Within r2SCAN+U, NaGa2UI8 (P2/m) is found to have a Na-site V_zz of 0.20 ×10²¹ V/m², an EFG asymmetry parameter η at the Na site of 0.29, a Na quadrupolar coupling constant C_Q (absolute value) of 0.512 MHz, a max. NQR freq. (Na) of 0.260 MHz, a Ga-site V_zz of 3.21 ×10²¹ V/m² and an EFG asymmetry parameter η at the Ga site of 0.38.
Within r2SCAN, BeCd4Se5 (I-4) is found to have a length of lattice vector a of 9.342 Å and a lattice parameter c of 5.953 Å.
Within r2SCAN+rVV10, RbPBr3 (P-1) is found to have a Rb-site V_zz of 4.08 ×10²¹ V/m², an EFG asymmetry parameter η at the Rb site of 0.28, a Rb quadrupolar coupling constant C_Q (absolute value) of 13.2 MHz, a max. NQR freq. (Rb) of 6.67 MHz, a P-site V_zz of -13.0 ×10²¹ V/m² and an EFG asymmetry parameter η at the P site of 0.42.
Within r2SCAN+U, TiTa2O6 (C2/m) is found to have a magnetic moment per atom of 0.0 μB per atom.
ordered Hf0.5Ti0.5Se2 (P2/m) was studied in HSE06 + spin-orbit coupling, where its σ/τ (undoped, 300 K) equals 0.012 ×10¹⁸ per Ω m s, its σ/τ (undoped, 600 K) equals 0.51 ×10¹⁸ per Ω m s and its σ/τ (undoped, 900 K) equals 2.4 ×10¹⁸ per Ω m s.
Experiment gives AlN (P63mc) a formation enthalpy of -318 kJ/mol, or -1.65 eV/atom (hexagonal, 298.15 K). wurtzite aluminum nitride (P6_3mc) was studied in vdW-DF2, where its E_form equals -1.6 eV/atom.
Cs3Rb2BaBr6 (C2/m) was studied in r2SCAN+rVV10, where its Ba 5d partial density of states at the Fermi level per eV per Ba atom equals 1.93 and its Br 4p partial density of states at the Fermi level per eV per Br atom equals 0.021.
bismuth ruthenate (Fd-3m) was studied in r2SCAN, where its E_form equals -1.2 eV/atom.
Co4NiRhIr2 (P4/mmm) was studied in r2SCAN, where its colour parameter L* equals 84, its a* equals 2, its colour coordinate b* equals 2 and its chroma in the CIE L*a*b* colour space equals 2.
Sr2AgAuO4 (C2/m) was studied in r2SCAN, where its Ag root mean square displacement (1D RMSD) at 298 K equals 0.112 Å, its Sr root mean square displacement (1D RMSD) at 298 K equals 0.092 Å, its Au root mean square displacement (1D RMSD) at 298 K equals 0.076 Å and its O root mean square displacement (1D RMSD) at 298 K equals 0.097 Å.
Within r2SCAN+rVV10, the (001) facet of BiInS2 (C2/m) (Bi termination above S and, on the other side, S termination above In) is found to have an average surface energy of 0.57 J m⁻² and a mean surface stress (f_xx + f_yy)/2 (tension positive) of 0.9 N/m.
Within r2SCAN with HSE06 band edges, the V_Ga defect in ZnGa2GeN4 (I-42m) is found to have a (3+/2+) level relative to the valence band maximum of 0.42 eV, a (3+/2+) level's depth below the conduction band minimum of 2.57 eV, a (0/-) level relative to the valence band maximum of 1.55 eV, a (0/-) level's depth below the conduction band minimum of 1.44 eV, a (2-/3-) level relative to the valence band maximum of 2.41 eV and a (2-/3-) level's depth below the conduction band minimum of 0.58 eV.